Calculated properties

ScCoSn4 (I4/mcm, No. 140) by r2SCAN → energy above the convex hull 115 meV atom⁻¹, cohesive energy per atom 3.76 eV/atom, electronic density of states at the Fermi level N(EF) 0.41 per eV per atom, γ_band 5.82 mJ/(mol K²), ρ 7.36 g/cm3, formation energy with SOC -0.123 eV/atom
AcZnAl3 (I4mm) by r2SCAN → energy above the convex hull 0.0 meV atom⁻¹, cohesive energy per atom 3.58 eV/atom, electronic density of states at the Fermi level N(EF) 0.25 per eV per atom, γ_band 2.90 mJ/(mol K²), ρ 5.75 g/cm3, formation energy with SOC -0.424 eV/atom
Ca8Pt2Sb (C2/m, No. 12) by r2SCAN → energy above the convex hull 90 meV atom⁻¹, cohesive energy per atom 3.45 eV/atom, electronic density of states at the Fermi level N(EF) 0.51 per eV per atom, γ_band 13.2 mJ/(mol K²), ρ 4.11 g/cm3, formation energy with SOC -0.656 eV/atom
WFeB3 (Cmcm, No. 63) by r2SCAN → energy above the convex hull 139 meV atom⁻¹, cohesive energy per atom 6.43 eV/atom, electronic density of states at the Fermi level N(EF) 0.34 per eV per atom, γ_band 3.95 mJ/(mol K²), ρ 10.69 g/cm3, formation energy with SOC -0.172 eV/atom
Pa2PuS3 (C2/m, No. 12) by r2SCAN → energy above the convex hull 2 meV atom⁻¹, cohesive energy per atom 6.02 eV/atom, electronic density of states at the Fermi level N(EF) 1.19 per eV per atom, γ_band 16.86 mJ/(mol K²), ρ 10.36 g/cm3, formation energy with SOC -1.877 eV/atom
Y3Ag3SbS8 (R-3m, No. 166) by r2SCAN → energy above the convex hull 56 meV atom⁻¹, cohesive energy per atom 4.39 eV/atom, electronic density of states at the Fermi level N(EF) 0.16 per eV per atom, γ_band 5.7 mJ/(mol K²), ρ 4.73 g/cm3, formation energy with SOC -1.248 eV/atom
La8Sn5As (I-4) by r2SCAN → energy above the convex hull 25 meV atom⁻¹, cohesive energy per atom 4.63 eV/atom, electronic density of states at the Fermi level N(EF) 0.84 per eV per atom, γ_band 27.7 mJ/(mol K²), ρ 6.38 g/cm3, formation energy with SOC -1.021 eV/atom
TaMnPt6 (P4/mmm, No. 123) by r2SCAN → energy above the convex hull 12 meV atom⁻¹, cohesive energy per atom 6.34 eV/atom, electronic density of states at the Fermi level N(EF) 0.46 per eV per atom, γ_band 8.64 mJ/(mol K²), ρ 19.03 g/cm3, formation energy with SOC -0.661 eV/atom
SrLaTe2 (P-3m1, No. 164) by r2SCAN+rVV10 → energy above the convex hull 12 meV atom⁻¹, cohesive energy per atom 4.72 eV/atom, electronic density of states at the Fermi level N(EF) 0.39 per eV per atom, γ_band 3.68 mJ/(mol K²), ρ 5.68 g/cm3, formation energy with SOC -1.922 eV/atom
Sr5In2Sn (I4/mcm, No. 140) by r2SCAN → energy above the convex hull 37 meV atom⁻¹, cohesive energy per atom 2.68 eV/atom, electronic density of states at the Fermi level N(EF) 0.65 per eV per atom, γ_band 12.24 mJ/(mol K²), ρ 4.21 g/cm3, formation energy with SOC -0.552 eV/atom
BiMo2S2 (P2_1/m, No. 11) by r2SCAN → energy above the convex hull 73 meV atom⁻¹, cohesive energy per atom 4.40 eV/atom, electronic density of states at the Fermi level N(EF) 0.39 per eV per atom, γ_band 4.60 mJ/(mol K²), ρ 7.63 g/cm3, formation energy with SOC -0.499 eV/atom
Zr3NiIrAuAl3 (P-6) by r2SCAN → energy above the convex hull 3 meV atom⁻¹, cohesive energy per atom 5.61 eV/atom, electronic density of states at the Fermi level N(EF) 0.25 per eV per atom, γ_band 5.22 mJ/(mol K²), ρ 8.57 g/cm3, formation energy with SOC -0.842 eV/atom
Au5Sb3 (P4/mmm, No. 123) by r2SCAN → energy above the convex hull 87 meV atom⁻¹, cohesive energy per atom 3.04 eV/atom, electronic density of states at the Fermi level N(EF) 0.35 per eV per atom, γ_band 6.64 mJ/(mol K²), ρ 12.67 g/cm3, formation energy with SOC 0.062 eV/atom
Hf3Ir2In3 (P-62m, No. 189) by r2SCAN → energy above the convex hull 0.0 meV atom⁻¹, cohesive energy per atom 5.76 eV/atom, electronic density of states at the Fermi level N(EF) 0.30 per eV per atom, γ_band 5.60 mJ/(mol K²), ρ 13.32 g/cm3, formation energy with SOC -0.693 eV/atom
Ti6C2N (P42/mnm) by r2SCAN → energy above the convex hull 4 meV atom⁻¹, cohesive energy per atom 6.33 eV/atom, electronic density of states at the Fermi level N(EF) 0.57 per eV per atom, γ_band 12.06 mJ/(mol K²), ρ 4.68 g/cm3
Ba2CuZn2 (C2/m, No. 12) by r2SCAN → energy above the convex hull 51 meV atom⁻¹, cohesive energy per atom 2.30 eV/atom, electronic density of states at the Fermi level N(EF) 0.72 per eV per atom, γ_band 8.45 mJ/(mol K²), ρ 5.18 g/cm3
Sc4RuCu2Zn (R-3m) by r2SCAN → energy above the convex hull 6 meV atom⁻¹, cohesive energy per atom 4.37 eV/atom, electronic density of states at the Fermi level N(EF) 0.63 per eV per atom, γ_band 11.92 mJ/(mol K²), ρ 5.72 g/cm3
HfTi2ZnN (P4/mmm, No. 123) by r2SCAN → energy above the convex hull 67 meV atom⁻¹, cohesive energy per atom 5.33 eV/atom, electronic density of states at the Fermi level N(EF) 0.52 per eV per atom, γ_band 6.20 mJ/(mol K²), ρ 7.99 g/cm3, formation energy with SOC -0.929 eV/atom
plutonium monoantimonide (PuSb) (P4/mmm, No. 123) by r2SCAN+rVV10 → energy above the convex hull 95 meV atom⁻¹, cohesive energy per atom 4.12 eV/atom, electronic density of states at the Fermi level N(EF) 0.78 per eV per atom, γ_band 3.70 mJ/(mol K²), ρ 11.21 g/cm3, formation energy with SOC -0.810 eV/atom; vs expt.: PuSb (Fm-3m): formation enthalpy = -150 kJ/mol, or -0.77732 eV/atom (298 K); PuSb (fcc, Fm-3m): density = 9.86 g/cm³
MgTi5Co6 (Immm, No. 71) by r2SCAN → energy above the convex hull 0.0 meV atom⁻¹, cohesive energy per atom 4.80 eV/atom, electronic density of states at the Fermi level N(EF) 0.35 per eV per atom, γ_band 9.8 mJ/(mol K²), ρ 6.41 g/cm3
LaPtZnGa2 (Imm2, No. 44) by r2SCAN → energy above the convex hull 25 meV atom⁻¹, cohesive energy per atom 4.18 eV/atom, electronic density of states at the Fermi level N(EF) 0.44 per eV per atom, γ_band 5.15 mJ/(mol K²), ρ 9.05 g/cm3, formation energy with SOC -0.818 eV/atom
ScRu5Ga6 (Immm, No. 71) by r2SCAN → energy above the convex hull 48 meV atom⁻¹, cohesive energy per atom 4.79 eV/atom, electronic density of states at the Fermi level N(EF) 0.43 per eV per atom, γ_band 12.1 mJ/(mol K²), ρ 9.48 g/cm3
Y5CuAg4 (P4/mmm) by r2SCAN → energy above the convex hull 7 meV atom⁻¹, cohesive energy per atom 3.90 eV/atom, electronic density of states at the Fermi level N(EF) 0.56 per eV per atom, γ_band 13.1 mJ/(mol K²), ρ 6.72 g/cm3
Mo2Ni3Si (Amm2, No. 38) by r2SCAN → energy above the convex hull 91 meV atom⁻¹, cohesive energy per atom 5.24 eV/atom, electronic density of states at the Fermi level N(EF) 0.71 per eV per atom, γ_band 10.08 mJ/(mol K²), ρ 9.10 g/cm3
BaYbMnSe3 (Cmcm, No. 63) by r2SCAN+rVV10 → energy above the convex hull 10 meV atom⁻¹, cohesive energy per atom 4.55 eV/atom, electronic density of states at the Fermi level N(EF) 0.17 per eV per atom, γ_band 2.40 mJ/(mol K²), ρ 6.23 g/cm3, formation energy with SOC -1.874 eV/atom
Ba2Pt4InBi3 (P-4m2, No. 115) by r2SCAN+rVV10 → energy above the convex hull 31 meV atom⁻¹, cohesive energy per atom 4.62 eV/atom, electronic density of states at the Fermi level N(EF) 0.57 per eV per atom, γ_band 13.3 mJ/(mol K²), ρ 11.7 g/cm3, formation energy with SOC -0.619 eV/atom
Ba2MgZn3Ge4 (P-4m2) by r2SCAN → energy above the convex hull 8 meV atom⁻¹, cohesive energy per atom 3.04 eV/atom, electronic density of states at the Fermi level N(EF) 0.26 per eV per atom, γ_band 6.1 mJ/(mol K²), ρ 5.85 g/cm3
Rh3Be5 (Cmmm, No. 65) by r2SCAN → energy above the convex hull 0.0 meV atom⁻¹, cohesive energy per atom 5.03 eV/atom, electronic density of states at the Fermi level N(EF) 0.12 per eV per atom, γ_band 2.32 mJ/(mol K²), ρ 7.36 g/cm3
La3Cu2In7 (R-3m, No. 166) by r2SCAN → energy above the convex hull 50 meV atom⁻¹, cohesive energy per atom 3.52 eV/atom, electronic density of states at the Fermi level N(EF) 0.45 per eV per atom, γ_band 12.8 mJ/(mol K²), ρ 7.67 g/cm3
UPd5Al2 (I4/mmm, No. 139) by r2SCAN → energy above the convex hull 2 meV atom⁻¹, cohesive energy per atom 4.94 eV/atom, electronic density of states at the Fermi level N(EF) 0.62 per eV per atom, γ_band 11.76 mJ/(mol K²), ρ 10.62 g/cm3, formation energy with SOC -0.795 eV/atom
CoNiAs (P4/nmm) by r2SCAN → energy above the convex hull 72 meV atom⁻¹, cohesive energy per atom 4.23 eV/atom, electronic density of states at the Fermi level N(EF) 0.25 per eV per atom, γ_band 1.77 mJ/(mol K²), ρ 8.76 g/cm3
CaLa3Zn2 (Pmc2_1, No. 26) by r2SCAN → energy above the convex hull 13 meV atom⁻¹, cohesive energy per atom 3.02 eV/atom, electronic density of states at the Fermi level N(EF) 0.77 per eV per atom, γ_band 10.86 mJ/(mol K²), ρ 5.46 g/cm3